{"compound": "magnesium metaphosphate (MgP2O6)", "space_group": "C2/c", "system": "600 K", "method": "r²SCAN", "median heat-carrier MFP [nm]": 2.9, "median phonon group velocity (heat-carrying modes) [km s⁻¹]": 2.7, "median heat-carrier lifetime [ps]": 1.2}
{"compound": "Be2O10P3Rb", "space_group": "C2/c", "system": "300 K", "method": "r²SCAN", "median heat-carrier MFP [nm]": 5.6, "median phonon group velocity (heat-carrying modes) [km s⁻¹]": 2.3, "median heat-carrier lifetime [ps]": 2.6}
{"compound": "CeOs4P12", "space_group": "Im-3", "system": "600 K", "method": "r²SCAN", "median heat-carrier MFP [nm]": 63, "median phonon group velocity (heat-carrying modes) [km s⁻¹]": 3.5, "median heat-carrier lifetime [ps]": 19}
{"compound": "Cu2In2S3Te", "space_group": "C2", "system": "300 K", "method": "r²SCAN", "median heat-carrier MFP [nm]": 140, "median phonon group velocity (heat-carrying modes) [km s⁻¹]": 2.3, "median heat-carrier lifetime [ps]": 64}
{"compound": "Ti4GeSi3", "space_group": "P21/m", "system": "at 600 K", "method": "r²SCAN", "median heat-carrier MFP [nm]": 32, "median phonon group velocity (heat-carrying modes) [km s⁻¹]": 4.0, "median heat-carrier lifetime [ps]": 6.8}
{"compound": "magnesium ditantalate (MgTa2O6)", "space_group": "P321", "system": "600 K", "method": "r²SCAN", "median heat-carrier MFP [nm]": 31, "median phonon group velocity (heat-carrying modes) [km s⁻¹]": 3.1, "median heat-carrier lifetime [ps]": 8.2}
{"compound": "Ca4OPSb", "space_group": "I4mm", "system": "300 K", "method": "r²SCAN", "median heat-carrier MFP [nm]": 30, "median phonon group velocity (heat-carrying modes) [km s⁻¹]": 3.1, "median heat-carrier lifetime [ps]": 9.3}
{"compound": "M-type terbium orthotantalate", "system": "600 K", "method": "r²SCAN", "median heat-carrier MFP [nm]": 8.5, "median phonon group velocity (heat-carrying modes) [km s⁻¹]": 2.7, "median heat-carrier lifetime [ps]": 3.0}
{"compound": "AgO8PdS2", "space_group": "C2/m", "system": "300 K", "method": "r²SCAN", "median heat-carrier MFP [nm]": 4.0, "median phonon group velocity (heat-carrying modes) [km s⁻¹]": 2.1, "median heat-carrier lifetime [ps]": 2.0}
{"compound": "Bi2O2Sr5", "space_group": "P4/mmm", "system": "300 K", "method": "r²SCAN+rVV10", "median heat-carrier MFP [nm]": 11, "median phonon group velocity (heat-carrying modes) [km s⁻¹]": 1.9, "median heat-carrier lifetime [ps]": 8.0}
{"compound": "double perovskite Ba2ScNbO6", "space_group": "Fm-3m", "system": "at 600 K", "method": "r²SCAN", "median heat-carrier MFP [nm]": 6.1, "median phonon group velocity (heat-carrying modes) [km s⁻¹]": 3.4, "median heat-carrier lifetime [ps]": 2.7}
{"compound": "olivine cobalt(III) phosphate", "system": "300 K", "method": "r²SCAN+U", "median heat-carrier MFP [nm]": 32, "median phonon group velocity (heat-carrying modes) [km s⁻¹]": 3.5, "median heat-carrier lifetime [ps]": 9.0}
{"compound": "silicon(IV) selenide (SiSe2)", "space_group": "P21/c", "system": "600 K", "method": "r²SCAN+rVV10", "median heat-carrier MFP [nm]": 11, "median phonon group velocity (heat-carrying modes) [km s⁻¹]": 1.5, "median heat-carrier lifetime [ps]": 6.1}
{"compound": "Mg2OSe", "space_group": "Pmmn", "system": "300 K", "method": "r²SCAN", "median heat-carrier MFP [nm]": 16, "median phonon group velocity (heat-carrying modes) [km s⁻¹]": 3.3, "median heat-carrier lifetime [ps]": 5.4}
{"compound": "B2Ta3", "space_group": "P4/mbm", "system": "300 K", "method": "r²SCAN", "median heat-carrier MFP [nm]": 340, "median phonon group velocity (heat-carrying modes) [km s⁻¹]": 2.2, "median heat-carrier lifetime [ps]": 140}
{"compound": "F8HfV2", "space_group": "C2/m", "system": "600 K", "method": "r²SCAN+U", "median heat-carrier MFP [nm]": 11, "median phonon group velocity (heat-carrying modes) [km s⁻¹]": 2.5, "median heat-carrier lifetime [ps]": 3.6}
{"compound": "fluorite-type AuIn2", "system": "300 K", "method": "r²SCAN", "median heat-carrier MFP [nm]": 22, "median phonon group velocity (heat-carrying modes) [km s⁻¹]": 1.4, "median heat-carrier lifetime [ps]": 13}
{"compound": "CdCu2S4Si", "space_group": "I-42m", "system": "300 K", "method": "r²SCAN", "median heat-carrier MFP [nm]": 130, "median phonon group velocity (heat-carrying modes) [km s⁻¹]": 2.6, "median heat-carrier lifetime [ps]": 46}
{"compound": "Au7IP10", "space_group": "P-31m", "system": "600 K", "method": "r²SCAN", "median heat-carrier MFP [nm]": 7.8, "median phonon group velocity (heat-carrying modes) [km s⁻¹]": 1.7, "median heat-carrier lifetime [ps]": 5.0}
{"compound": "AlBeLa3S7", "space_group": "P63", "system": "600 K", "method": "r²SCAN", "median heat-carrier MFP [nm]": 28, "median phonon group velocity (heat-carrying modes) [km s⁻¹]": 2.6, "median heat-carrier lifetime [ps]": 8.1}
{"compound": "RuBi4I2", "space_group": "I4/m", "system": "at 300 K", "method": "r²SCAN+rVV10", "median heat-carrier MFP [nm]": 17, "median phonon group velocity (heat-carrying modes) [km s⁻¹]": 1.6, "median heat-carrier lifetime [ps]": 14}
{"compound": "Cr2MnNa2Se6", "space_group": "C2/m", "system": "600 K", "method": "r²SCAN", "median heat-carrier MFP [nm]": 7.6, "median phonon group velocity (heat-carrying modes) [km s⁻¹]": 2.3, "median heat-carrier lifetime [ps]": 3.1}
{"compound": "CaZn3O4", "space_group": "Cm", "system": "at 300 K", "method": "r²SCAN", "median heat-carrier MFP [nm]": 25, "median phonon group velocity (heat-carrying modes) [km s⁻¹]": 2.5, "median heat-carrier lifetime [ps]": 9.4}
{"compound": "PdCrTiO6", "space_group": "P42nm", "system": "at 300 K", "method": "r²SCAN", "median heat-carrier MFP [nm]": 20, "median phonon group velocity (heat-carrying modes) [km s⁻¹]": 3.8, "median heat-carrier lifetime [ps]": 3.3}